Calculations on the thallium magnesium rhodium fluoride Tl2MgRh3F12 (space group R-3m) with r2SCAN yield an energy above the convex hull of 51 meV/atom, a cohesive energy of 3.94 eV per atom, a Fermi-level density of states of 0.25 per eV per atom, a band value of the electronic specific heat coefficient of 10.6 mJ/(mol K²), a density ρ of 5.65 g/cm3 and an energy of formation including the spin-orbit interaction of -2.102 eV per atom.
With r2SCAN, we obtain for the Ni-Pt-Au compound Ni2PtAu (space group P4/mmm) an energy above the convex hull of 74 meV/atom, a cohesive energy of 4.61 eV per atom, a Fermi-level density of states of 0.96 per eV per atom, a band value of the electronic specific heat coefficient of 9.08 mJ/(mol K²), a density ρ of 15.58 g/cm3 and an energy of formation including the spin-orbit interaction of -0.013 eV per atom.
Calculations on the Ba-Sr-Ag compound Ba2Sr6Ag (space group Fm-3m) with r2SCAN yield an energy above the convex hull of 13 meV/atom, a cohesive energy of 2.03 eV per atom, a Fermi-level density of states of 1.09 per eV per atom, a band value of the electronic specific heat coefficient of 23.22 mJ/(mol K²) and a density ρ of 3.03 g/cm3.
With r2SCAN, we obtain for the La-Mg-Ga compound LaMg2Ga6 (space group Immm) an energy above the convex hull of 47 meV/atom, a cohesive energy of 3.05 eV per atom, a Fermi-level density of states of 0.31 per eV per atom, a band value of the electronic specific heat coefficient of 6.66 mJ/(mol K²) and a density ρ of 5.45 g/cm3.
With r2SCAN, we obtain for the La-Sc-Ag-Zn compound LaScAgZn (space group F-43m) an energy above the convex hull of 105 meV/atom, a cohesive energy of 3.31 eV per atom, a Fermi-level density of states of 0.77 per eV per atom, a band value of the electronic specific heat coefficient of 7.24 mJ/(mol K²) and a density ρ of 6.30 g/cm3.
With r2SCAN, we obtain for the Sc-Pd-Au compound Sc2PdAu (space group P4/mmm) an energy above the convex hull of 10 meV/atom, a cohesive energy of 4.77 eV per atom, a Fermi-level density of states of 0.65 per eV per atom, a band value of the electronic specific heat coefficient of 6.16 mJ/(mol K²), a density ρ of 8.76 g/cm3 and an energy of formation including the spin-orbit interaction of -0.895 eV per atom.
With r2SCAN, we obtain for the Y-Cu-Ga compound YCuGa (space group Pnma) an energy above the convex hull of 0.0 meV/atom, a cohesive energy of 4.20 eV per atom, a Fermi-level density of states of 0.51 per eV per atom, a band value of the electronic specific heat coefficient of 3.63 mJ/(mol K²) and a density ρ of 6.54 g/cm3.
Calculations on the La-Rh-Ir-Sn compound La2RhIrSn4 (space group Amm2) with r2SCAN yield an energy above the convex hull of 9 meV/atom, a cohesive energy of 4.99 eV per atom, a Fermi-level density of states of 0.44 per eV per atom, a band value of the electronic specific heat coefficient of 8.24 mJ/(mol K²), a density ρ of 8.70 g/cm3 and an energy of formation including the spin-orbit interaction of -0.798 eV per atom.
With r2SCAN, we obtain for the Sc-Pt-Al compound Sc2PtAl8 (space group P4/mmm) an energy above the convex hull of 24 meV/atom, a cohesive energy of 4.46 eV per atom, a Fermi-level density of states of 0.29 per eV per atom, a band value of the electronic specific heat coefficient of 7.6 mJ/(mol K²), a density ρ of 4.40 g/cm3 and an energy of formation including the spin-orbit interaction of -0.601 eV per atom.
Calculations on the calcium rhodium germanide Ca3Rh6Ge5 (space group Pmmn) with r2SCAN yield an energy above the convex hull of 33 meV/atom, a cohesive energy of 4.96 eV per atom, a Fermi-level density of states of 0.33 per eV per atom, a band value of the electronic specific heat coefficient of 10.9 mJ/(mol K²) and a density ρ of 7.28 g/cm3.
With r2SCAN, we obtain for the Ba-Pt-Cu-In compound Ba2Pt4CuIn3 (space group P-4m2) an energy above the convex hull of 69 meV/atom, a cohesive energy of 4.45 eV per atom, a Fermi-level density of states of 0.48 per eV per atom, a band value of the electronic specific heat coefficient of 11.2 mJ/(mol K²), a density ρ of 10.36 g/cm3 and an energy of formation including the spin-orbit interaction of -0.625 eV per atom.
With r2SCAN, we obtain for ordered Mg0.4Zn0.6 (space group Cmce) an energy above the convex hull of 49 meV/atom, a cohesive energy of 1.67 eV per atom, a Fermi-level density of states of 0.21 per eV per atom, a band value of the electronic specific heat coefficient of 0.50 mJ/(mol K²) and a density ρ of 4.64 g/cm3.